{"formula": "InBiK₂S₄", "sg": "No. 10", "xc": "r²SCAN+rVV10", "field gradient Vzz (Bi) [×10²¹ V/m²]": 2.29, "field gradient's asymmetry (Bi)": 0.24, "quadrupole coupling size (Bi) [MHz]": 23.4, "highest NQR line (Bi) [MHz]": 3.88, "field gradient Vzz (In) [×10²¹ V/m²]": 2.00, "field gradient's asymmetry (In)": 0.29}
{"formula": "Al₂GeO₅", "sg": "No. 63", "xc": "r2SCAN", "field gradient Vzz (Al) [×10²¹ V/m²]": -1.29, "field gradient's asymmetry (Al)": 0.52, "quadrupole coupling size (Al) [MHz]": 4.56, "highest NQR line (Al) [MHz]": 1.30, "field gradient Vzz (Ge) [×10²¹ V/m²]": 5.21, "field gradient's asymmetry (Ge)": 0.44}
{"formula": "In₅Pd₂Hf₄", "sg": "No. 10", "xc": "r2SCAN", "field gradient Vzz (Pd) [×10²¹ V/m²]": -7.94, "field gradient's asymmetry (Pd)": 0.79, "quadrupole coupling size (Pd) [MHz]": 127, "highest NQR line (Pd) [MHz]": 34.7}
{"formula": "PuSr₃O₆", "sg": "No. 148", "xc": "r²SCAN+U", "field gradient Vzz (Sr) [×10²¹ V/m²]": -3.93, "field gradient's asymmetry (Sr)": 0.21, "quadrupole coupling size (Sr) [MHz]": 29.0, "highest NQR line (Sr) [MHz]": 4.81}
{"formula": "TaAg₃Se₄", "sg": "No. 215", "xc": "r²SCAN+rVV10", "field gradient Vzz (Ag) [×10²¹ V/m²]": -4.31, "field gradient's asymmetry (Ag)": 0.00, "field gradient Vzz (Ta) [×10²¹ V/m²]": 0.00, "field gradient Vzz (Se) [×10²¹ V/m²]": -4.55, "field gradient's asymmetry (Se)": 0.00}
{"formula": "Pt₂Pd₄La₂Ge", "sg": "No. 139", "xc": "r2SCAN", "field gradient Vzz (La) [×10²¹ V/m²]": 5.00, "field gradient's asymmetry (La)": 0.00, "quadrupole coupling size (La) [MHz]": 24.9, "highest NQR line (La) [MHz]": 5.34, "field gradient Vzz (Pd) [×10²¹ V/m²]": -8.60, "field gradient's asymmetry (Pd)": 0.26}
{"formula": "In₃Ti₂Hf₃", "sg": "No. 193", "xc": "r2SCAN", "field gradient Vzz (Hf) [×10²¹ V/m²]": -8.78, "field gradient's asymmetry (Hf)": 0.74, "quadrupole coupling size (Hf) [MHz]": 715, "highest NQR line (Hf) [MHz]": 144, "field gradient Vzz (Ti) [×10²¹ V/m²]": -3.01, "field gradient's asymmetry (Ti)": 0.02}
{"formula": "Au₂BaGeS₄", "sg": "No. 20", "xc": "r2SCAN", "field gradient Vzz (Ba) [×10²¹ V/m²]": 7.05, "field gradient's asymmetry (Ba)": 0.21, "quadrupole coupling size (Ba) [MHz]": 40.2, "highest NQR line (Ba) [MHz]": 20.2, "field gradient Vzz (Ge) [×10²¹ V/m²]": 1.02}
{"formula": "RuAgCl₆", "sg": "No. 148", "xc": "r2SCAN", "field gradient Vzz (Ag) [×10²¹ V/m²]": -1.15, "field gradient's asymmetry (Ag)": 0.25, "field gradient Vzz (Ru) [×10²¹ V/m²]": 1.41, "field gradient's asymmetry (Ru)": 0.04, "quadrupole coupling size (Ru) [MHz]": 15.6, "highest NQR line (Ru) [MHz]": 4.69}
{"formula": "Pt3Al2", "sg": "I4/mmm", "xc": "r2SCAN", "field gradient Vzz (Al) [×10²¹ V/m²]": 0.66, "field gradient's asymmetry (Al)": 0.00, "quadrupole coupling size (Al) [MHz]": 2.35, "highest NQR line (Al) [MHz]": 0.705}
{"formula": "AlNiLa", "sg": "No. 62", "xc": "r2SCAN", "field gradient Vzz (La) [×10²¹ V/m²]": 12.3, "field gradient's asymmetry (La)": 0.08, "quadrupole coupling size (La) [MHz]": 61.2, "highest NQR line (La) [MHz]": 13.1, "field gradient Vzz (Ni) [×10²¹ V/m²]": 7.55, "field gradient's asymmetry (Ni)": 0.19}
{"formula": "CuRh₄Zr₅", "sg": "No. 123", "xc": "r2SCAN", "field gradient Vzz (Cu) [×10²¹ V/m²]": 2.69, "field gradient's asymmetry (Cu)": 0.00, "quadrupole coupling size (Cu) [MHz]": 14.3, "highest NQR line (Cu) [MHz]": 7.17}
{"formula": "CrSiSe₂F", "sg": "No. 123", "xc": "r2SCAN", "field gradient Vzz (Se) [×10²¹ V/m²]": 24.1, "field gradient's asymmetry (Se)": 0.67, "field gradient Vzz (F) [×10²¹ V/m²]": 16.4, "field gradient's asymmetry (F)": 0.00}
{"formula": "AgPt₄Pd₂", "sg": "No. 12", "xc": "r2SCAN", "field gradient Vzz (Pd) [×10²¹ V/m²]": 1.20, "field gradient's asymmetry (Pd)": 0.03, "quadrupole coupling size (Pd) [MHz]": 19.2, "highest NQR line (Pd) [MHz]": 5.75, "field gradient Vzz (Ag) [×10²¹ V/m²]": 1.46}
{"formula": "Ni₃Y₂Si", "sg": "No. 194", "xc": "r2SCAN", "field gradient Vzz (Si) [×10²¹ V/m²]": 0.33, "field gradient's asymmetry (Si)": 0.00}
{"formula": "Mg8AuGa2", "sg": "Immm", "xc": "r2SCAN", "field gradient Vzz (Ga) [×10²¹ V/m²]": -2.33, "field gradient's asymmetry (Ga)": 0.67, "quadrupole coupling size (Ga) [MHz]": 9.63, "highest NQR line (Ga) [MHz]": 5.16}